DFT results

GGA-PBEsol run on NaKSeS (No. 156) finished: min. optical phonon freq. at Γ (imag. as negative) = 41.35 1/cm, ⟨ε_∞⟩ = 4.745, long-wavelength refractive index n_∞ averaged over polarisation directions = 2.178
r²SCAN run on Cr2P2O7 (P21/c) finished: mean Cr-site bond distance (CN = 6) = 2.222 Å